First-principles data

## KTlBi (space group C2/m)
the bands' velocities (r²SCAN, with PBEsol's spin-orbit correction) results
unscreened plasma frequency (r2SCAN, spin-orbit corrected where applicable): 2.00 eV